{"formula": "V2OF5", "sg": "P1, No. 1", "xc": "r2SCAN+U shifted to the HSE06 gap", "photon energy at which the direct absorption coefficient reaches 1 μm⁻¹ [eV]": 2.95, "calculated blueshift of the absorption onset from the bandgap [eV]": 0.16, "photon energy at which the direct absorption coefficient reaches 10 μm⁻¹ [eV]": 3.11, "α at 589 nm (direct transitions only) [per μm]": 0.00, "η_max of an ideal 0.5 μm thick solar cell (direct transitions only) [%]": 5.1}
{"formula": "alpha-LiGaO2", "sg": "R-3m", "xc": "r2SCAN", "hole eff. mass (ab plane) [m_e]": 1.7, "hole mass parallel to the c-axis [m_e]": 1.3}
{"formula": "PdPt4Zn2", "sg": "R-3m, No. 166", "xc": "r2SCAN", "average volume per atom [Å³/atom]": 14.7}
{"formula": "Ti4InGa", "sg": "C2/m", "case": "(110) surface, 11.4 Å film", "xc": "mTASK", "DOS near EF (about ±0.2 eV) [states/eV per atom]": 0.686}
{"formula": "TiSiO4", "sg": "I-4m2", "xc": "PBEsol+U", "polycrystalline shear modulus in the Voigt-Reuss-Hill approximation [GPa]": 91.51, "Young's modulus E in the Hill approximation [GPa]": 239.8, "single-crystal elastic constant C11 [GPa]": 379.5, "single-crystal elastic constant C12 [GPa]": 123.7, "single-crystal elastic constant C13 [GPa]": 147.9}
{"formula": "SrFe2I8", "sg": "C2/m, No. 12", "xc": "HSE06", "max abs(m) in Fe atomic spheres [μB]": 3.87, "max abs(m) in I atomic spheres [μB]": 0.15}
{"formula": "Ni2PdS4", "sg": "Fd-3m, No. 227", "xc": "r2SCAN", "volume-normalized absorption cross section of a small nanosphere in water (400–700 nm) [μm²/μm³]": 20, "volume-normalized absorption cross section of a small nanosphere in water (700–1350 nm) [μm²/μm³]": 5.0}
{"formula": "Li6AsS5I", "sg": "Cc, No. 9", "case": "electron transport", "xc": "HSE06+SOC", "S (600 K, doping 1e+18 cm⁻³) [μV/K]": -445, "S (600 K, doping 1e+19 cm⁻³) [μV/K]": -252}
{"formula": "Hf3Zr3CrBi2", "sg": "P-62m, No. 189", "xc": "r2SCAN", "Cr local moment [μB]": 2.56}
{"formula": "BN", "sg": "P63/mmc", "case": "As migration by the interstitial mechanism, hexagonal, charge +1, unpaired electrons: 2", "xc": "HSE06", "E_mig within the (0 0 1) plane [eV]": 0.02}
{"formula": "ordered Sr0.5Ca0.5MoO4", "sg": "P-1, No. 2", "case": "2 + 2 superlattice", "xc": "PBEsol", "electron band mass [m_e]": 2.48}
{"formula": "LaMgNiSi2", "sg": "I-4m2", "xc": "r2SCAN", "zz component of the La electric-field-gradient tensor in its principal axis system [×10²¹ V/m²]": 4.27, "EFG asymmetry (La)": 0.00, "La NQCC (absolute value) [MHz]": 21.3, "highest-frequency La NQR line [MHz]": 4.55, "zz component of the Mg electric-field-gradient tensor in its principal axis system [×10²¹ V/m²]": -0.46, "EFG asymmetry (Mg)": 0.00}
{"formula": "Y2ZnMnO6", "sg": "P21/c, No. 14", "xc": "r2SCAN+U", "elastic stiffness constant C44 [GPa]": 115, "elastic stiffness constant C55 [GPa]": 86.9, "elastic stiffness constant C66 [GPa]": 76.2, "elastic stiffness constant C15 [GPa]": 1.8, "elastic stiffness constant C25 [GPa]": -4.7, "elastic stiffness constant C35 [GPa]": 7.1}
{"formula": "CrMoF6", "sg": "R-3, No. 148", "case": "at 600 K", "xc": "r2SCAN+U", "percentage ratio of third-order to harmonic forces under classical thermal sampling": 25, "4ph percentage of the scattering rate of heat-carrying modes": 16, "coherence contribution to lattice thermal conductivity in percent": 9}
{"formula": "CsNpBr4", "sg": "Cmcm", "xc": "r2SCAN+U", "zz component of the Cs electric-field-gradient tensor in its principal axis system [×10²¹ V/m²]": 4.72, "EFG asymmetry (Cs)": 0.74, "Cs NQCC (absolute value) [MHz]": 0.391, "highest-frequency Cs NQR line [MHz]": 0.079}
{"formula": "NiZr3S6", "sg": "R-3", "xc": "HSE06", "max abs(m) in Ni atomic spheres [μB]": 0.98}
{"formula": "Hf2NiAl3", "sg": "P63/mmc, No. 194", "xc": "r2SCAN", "free-carrier plasma energy without interband screening [eV]": 3.27, "lowest of the three principal unscreened plasma energies [eV]": 2.59, "lowest volume plasmon energy Ep [eV]": 17.89, "solar absorptance of an opaque sample [%]": 45, "daylight transmittance of a 10 nm film [%]": 22, "width of the energy range where the principal components of Re ε differ in sign [eV]": 0.00}
{"formula": "Sb2TeS2", "sg": "R3m", "xc": "r2SCAN and r2SCAN+rVV10", "largest component of the Pockels tensor [pm/V]": 25.0, "largest EO figure of merit n³r [pm/V]": 2207, "maximum electro-optic figure of merit n³r/ε (ε along the field) [pm/V]": 27.4}
{"formula": "ScOCl", "sg": "Pmmn", "case": "Cl vacancy", "xc": "HSE06", "remark": "further charges may be stable", "(+/0) level relative to the valence band maximum [eV]": 4.75, "(+/0) level's depth below the conduction band minimum [eV]": 1.25}
{"formula": "In5PSb4", "sg": "I-4", "xc": "optPBE-vdW", "ΔEf [eV/atom]": -0.12}
{"formula": "beta-Bi2O3", "xc": "r2SCAN shifted to the HSE06 gap", "calculated blueshift of the absorption onset from the bandgap [eV]": 0.19, "photon energy at which the direct absorption coefficient reaches 10 μm⁻¹ [eV]": 3.76, "α at 589 nm (direct transitions only) [per μm]": 0.00, "η_max of an ideal 0.5 μm thick solar cell (direct transitions only) [%]": 6.6}
{"formula": "Ge0.9375Sn0.0625/Si0.78125Ge0.21875 on Ge(001)", "xc": "HSE06+SOC", "barrier height for electrons going from the first layer to the second layer [eV]": -0.552, "barrier height for holes going from the first layer to the second layer [eV]": 0.545, "calculated Eg(first layer) [eV]": 0.546, "calculated Eg(second layer) [eV]": 0.539}
{"formula": "NaAg2Be2F7", "sg": "R32", "xc": "r2SCAN", "zz component of the Be electric-field-gradient tensor in its principal axis system [×10²¹ V/m²]": 0.49, "EFG asymmetry (Be)": 0.00, "Be NQCC (absolute value) [MHz]": 0.624, "highest-frequency Be NQR line [MHz]": 0.312}
{"formula": "Y5Ir4Sn", "sg": "P4/mmm", "xc": "r2SCAN", "Fermi-level density of states [per eV per atom]": 0.32}